Calculated properties

Al2 Se2 Te1 in I41md, No. 109
functional: r2SCAN+rVV10
theoretical band gap Eg: 2.89 eV

Ge1 Ni2 Sr1 in P63/mmc, No. 194
functional: r2SCAN meta-GGA
width of the hyperbolic energy window: 0.88 eV
chroma in the L*a*b* color space: 4
L* colour parameter: 72.4
a*: 2
colour coordinate b*: -3
lowest plasma energy Ep over electric-field directions: 1.62 eV

Zr4IrPd3 in Pm
functional: r2SCAN meta-GGA
ε2^inter(3 eV): 15
ε2^inter(5 eV): 11

B1 CdO(100)/hexagonal ZnO(10-10) junction
functional: r2SCAN+rVV10
work of separation: 1.32 J m⁻²
closest atomic contact across the interface: 2.07 Å
interfacial dipole energy: -1.36 eV

TlMnP3O9 in Pnma
functional: r2SCAN+U
EFG tensor eigenvalue Vzz for Tl: -5.47 ×10²¹ V/m²
ηQ(Tl): 0.38
EFG tensor eigenvalue Vzz for Mn: 0.43 ×10²¹ V/m²
ηQ(Mn): 0.76
size of the Mn NMR quadrupolar coupling CQ: 3.40 MHz
highest Mn NQR frequency: 0.936 MHz

Zr/CdSe(000-1) interface
functional: r2SCAN meta-GGA
specific interfacial energy: -1.29 J m⁻²

Ca3 O12 Sr1 Ti4 in Pm, No. 6
functional: r2SCAN shifted to the HSE06 gap
threshold energy for direct absorption of 1 per micrometer: 3.99 eV
theoretical offset of the absorption onset above the band gap: 0.13 eV
threshold energy for direct absorption of 10 per micrometer: 4.26 eV
α_dir(589 nm): 0.00 per μm
ideal PCE at 0.5 μm absorber thickness (direct transitions only): 0.0 %

Al5 Co2 Cu4 In3 in C2, No. 5
functional: DFT (PBEsol)
formation energy per atom: -0.17 eV atom⁻¹

holmium in R-3m, No. 166
functional: r2SCAN meta-GGA
elastic tensor component C11: 86.3 GPa
elastic tensor component C12: 26.7 GPa
elastic tensor component C13: 17.4 GPa
elastic tensor component C33: 89.7 GPa
elastic tensor component C44: 26.8 GPa
elastic tensor component C14: 5.1 GPa

B1 Ca1 Ni4 in P6/mmm, No. 191
functional: r2SCAN meta-GGA
formation energy per atom: -0.28 eV atom⁻¹

Bi2 Cr1 Hf3 Zr3 in P-62m, No. 189
functional: r2SCAN with spin–orbit coupling
orbital magnetic moment of hafnium with spins along c: -0.004 Bohr magnetons
orbital magnetic moment of zirconium with spins along c: -0.003 Bohr magnetons
orbital magnetic moment of hafnium with spins along the a axis: -0.003 Bohr magnetons
orbital magnetic moment of chromium with spins along the a axis: -0.044 Bohr magnetons

yttrium oxide in P42/mcm, No. 132
functional: r2SCAN meta-GGA
D_calc: 4.70 g/cc
cohesive energy Ec: 6.86 eV atom⁻¹
measured: Y2O3 (Ia-3): density = 5.01 g/cm³ (298 K), cohesive energy = 6.92 eV per atom

Fe1 Hf1 Mg2 Rh4 in P4/mmm, No. 123
functional: r2SCAN meta-GGA
modulus of elasticity in shear: 87.0 GPa
Young's modulus: 223 GPa
Poisson's ratio: 0.28
D_calc: 9.71 g/cc
bulk modulus: 171 GPa
universal elastic anisotropy (AU): 0.02

alpha-lithium aluminate, hole transport
functional: HSE06 with spin–orbit coupling
Seebeck coefficient α for a doping density of 1e+18/cm³ at 900 K: 858 μV/K
Seebeck coefficient α for a doping density of 1e+19/cm³ at 900 K: 660 μV/K
Seebeck coefficient α for a doping density of 1e+20/cm³ at 900 K: 462 μV/K
Seebeck coefficient α for a doping density of 1e+21/cm³ at 900 K: 269 μV/K

Ba4 Co1 O12 Re2 in R-3m, No. 166
functional: r2SCAN+U
formation energy relative to the convex hull: 0.0 meV/atom
D_calc: 7.43 g/cc
formation energy with SOC: -2.563 eV atom⁻¹

SrCaTe2 in R-3m
functional: r2SCAN with spin–orbit coupling
intrinsic Seebeck coefficient along the a axis at 900 K: -266 μV/K
undoped thermopower at 900 K with ∇T along c: -267 μV/K